Computed values

r2SCAN+rVV10 run on BaHf6N8 in P2/c finished: shear modulus = 61 GPa, elastic modulus (E) = 163 GPa
r2SCAN+rVV10 run on C₄H₈N₂O in P2₁/c, No. 14 finished: per-atom electron population of the occupied C(2p) states = 2.7, centre of gravity of the occupied C 2p states with respect to the top of the valence band = -5.66 eV, per-atom electron population of the occupied H(1s) states = 0.7, centre of gravity of the occupied H 1s states with respect to the top of the valence band = -5.75 eV, per-atom electron population of the occupied O(2p) states = 4.7, centre of gravity of the occupied O 2p states with respect to the top of the valence band = -3.22 eV
HSE06+SOC run on BiInS₃ (bismuth indium sulfide) in P2₁/m, No. 11, holes finished: S (900 K, doping 1e+18 cm⁻³) = 755 μV/K, S (900 K, doping 1e+19 cm⁻³) = 560 μV/K, S (900 K, doping 1e+20 cm⁻³) = 362 μV/K, S (900 K, doping 1e+21 cm⁻³) = 166 μV/K
GLLB-SC run on HgZn₅STe₃Se₂ in Pm, No. 6 finished: effective mass of electrons = 0.09 m₀
PBEsol run on Ba₂LuInAu₂Te₆ in C2/m, No. 12 finished: crystal density = 7.952 g/cc, average nearest-neighbor distance ⟨d_NN⟩ = 2.925 Å, a-axis length = 14.46 Å, lattice parameter b = 4.392 Å, lattice parameter c = 11.36 Å, conventional unit cell angle β = 93.98 °
r2SCAN run on amorphous Fe38Co27B24Sc11 (remark: a learned potential made the glass; this method failed its lab check) finished: phonon thermal conductivity at 300 K = 0.81 W/mK
r2SCAN run on Eu-Pd-In compound EuPdIn₂ in Cmcm, No. 63, (021) face, Eu termination above In finished: surface energy = 0.9 J m-2
r2SCAN run on Zr-Ti-Nb compound Zr₂TiNb₆ in Fmmm, No. 69, at 9 GPa finished: a-axis length = 4.644 Å, lattice parameter b = 9.903 Å, lattice parameter c = 14.02 Å, crystal density = 8.117 g/cc, average nearest-neighbor distance ⟨d_NN⟩ = 2.773 Å, shortest Ti–X distance (X in the first shell) = 2.891 Å
HSE06 run on PrBi2O4Cl in P4/mmm, electrons finished: S (600 K, doping 1e+18 cm⁻³) = -437 μV/K, S (600 K, doping 1e+19 cm⁻³) = -244 μV/K, S (600 K, doping 1e+20 cm⁻³) = -89 μV/K
r2SCAN+rVV10 run on BiScS₃ (bismuth scandium sulfide) in P2₁/m, No. 11, (101̄) face, S termination above ScS, from the bulk band edges finished: E_vac − E_VBM = 6.0 eV
HSE06 run on CaGa4O7 in C2/c finished: minimum vertical separation between the two lowest conduction bands near the CBM (HSE06, up to 5 eV) = 2.84 eV
r2SCAN+rVV10 run on Cs₃LiPu₂Br₉ (cesium lithium plutonium bromide) in P3̄m1, No. 164 finished: Pu atomic magnetic moment μ(Pu) = 5.14 μB
HSE06+SOC run on AlCl₃ (aluminum chloride) in C2/m, No. 12, holes finished: S (900 K, doping 1e+18 cm⁻³) = 832 μV/K, S (900 K, doping 1e+19 cm⁻³) = 633 μV/K, S (900 K, doping 1e+20 cm⁻³) = 436 μV/K, S (900 K, doping 1e+21 cm⁻³) = 244 μV/K
r2SCAN run on YAg₂AsSe₄ in P2/m, No. 10 finished: electric field gradient V_zz at Y = 2.51 ×10²¹ V/m², EFG asymmetry (Y) = 0.08, electric field gradient V_zz at As = -2.39 ×10²¹ V/m², EFG asymmetry (As) = 0.19, magnitude of C_Q(As) = 18.0 MHz, highest ν_NQR(As) = 9.05 MHz
r2SCAN run on Ca₃Ga₂Si₃ (calcium gallium silicide) in Cmcm, No. 63 finished: unscreened free-carrier plasma energy ħω_p = 2.87 eV, lowest bare plasma energy over all polarisations = 2.15 eV, lowest plasmon energy = 13.76 eV, total solar absorptance of an opaque surface = 53 %, daylight transmittance of a 10 nm film = 29 %, hyperbolic window width = 0.00 eV
r2SCAN run on Ti-Ir-Au compound Ti₃Ir₂Au in P4/mmm, No. 123 finished: shear modulus = 78.8 GPa, elastic modulus (E) = 209 GPa, Poisson ratio (ν) = 0.32, crystal density = 12.9 g/cc, K = 197 GPa, A^U = 0.45
HSE06 run on CaNiP₄O₁₂ in C2/c, No. 15 finished: largest sphere-integrated Ni moment magnitude = 1.76 μB
r2SCAN run on D03 TbMg₃ (remark: metallic, and in good metals electrons carry most of the heat) finished: bulk-to-shear modulus ratio = 1.43, longitudinal wave velocity = 4.58 km s⁻¹, transverse sound velocity = 2.75 km s⁻¹, average sound speed v_avg = 3.05 km s⁻¹, Debye temp. = 313 K, amorphous limit of the lattice thermal conductivity = 0.67 W/mK
r2SCAN run on Li₂AmN₂ (lithium americium nitride) in P3̄m1, No. 164 finished: magnitude of the Am spin magnetic moment with spin-orbit coupling = 4.82 μB, magnitude of the N spin magnetic moment with spin-orbit coupling = 0.27 μB, net spin moment μ_S from a spin-orbit calculation = 4.85 μB per formula unit
HSE06 run on Pb5CdSe3Te3 in P3m1 (remark: doubtful) finished: effective mass of electrons = 0.18 m₀
r2SCAN+rVV10 run on Ca-La-Bi compound CaLa₃Bi₂ in P4̄m2, No. 115 finished: density of states at the Fermi level with spin-orbit coupling = 0.54 per eV per atom
r2SCAN+U shifted to the HSE06 gap run on BaCdCoF6 in P-31c finished: refractive index extrapolated to infinite wavelength = 1.49, high-frequency dielectric constant = 2.23, RI at 589 nm = 1.50, birefringence in the long-wavelength limit = 0.013, double refraction for 589 nm light = 0.014, Abbe's number = 69
r2SCAN+rVV10 run on Ni₃P (110) (I4̄) on La (0001) (P6₃/mmc) finished: ideal work of separation (W_sep) = 2.96 J m-2, minimum interfacial distance = 2.49 Å, work function of the film minus that of the substrate = 1.53 eV
r2SCAN run on HoP₅ (holmium phosphide) in P2₁/m, No. 11 finished: electron effective mass for density of states calculations = 0.72 m₀, conduction-band effective DOS at 300 K = 1.5e+19 cm⁻³, energy of the next conduction band above the lowest one = 0.74 eV, hole effective mass = 0.74 m₀, m*_DOS,h = 0.75 m₀, valence-band effective DOS at 300 K = 1.6e+19 cm⁻³